Calculated properties

Task: estimate the DFT (r2SCAN) result for Ca23AgHf4O32 (space group P2/m).
Answer: total magnetic moment per formula unit 0.00 Bohr magnetons

Task: estimate the DFT (r2SCAN) result for Li6BeSi2 (space group P3m1).
Answer: total magnetic moment per formula unit 0.00 Bohr magnetons

Q: What does r2SCANh give for Sr8Ta15NbO48 (space group P1)?
A: The total magnetic moment per formula unit is 0.00 Bohr magnetons.

Task: estimate the r2SCAN+rVV10 result for RbTbSe2 (space group R-3m) (remark: 4f moments left out).
Answer: total magnetic moment per formula unit 0.00 Bohr magnetons

Q: What does DFT-PBEsol give for ZrTiCoSi2 (space group I-4m2) (remark: another spin order may be lower)?
A: The total magnetic moment per formula unit is 0.98 Bohr magnetons.

Q: What does DFT (r2SCAN) give for scheelite-type HfSiO4 (space group I41/a)?
A: The total magnetic moment per formula unit is 0.00 Bohr magnetons.

Q: What does hybrid DFT (HSE06) give for Ag8Ga7CrO16 (space group R-3m)?
A: The total magnetic moment per formula unit is 0.00 Bohr magnetons.

Task: estimate the DFT (r2SCAN) result for Ti2TaOs2Au2 (space group I4/mmm).
Answer: total magnetic moment per formula unit 0.00 Bohr magnetons